{"formula": "Al4TiO8", "sg": "C2/m", "xc": "HSE06 hybrid DFT", "computed least direct gap [eV]": 4.28, "density [g/cm³]": 3.58, "energy above competing phases [meV/atom]": 17}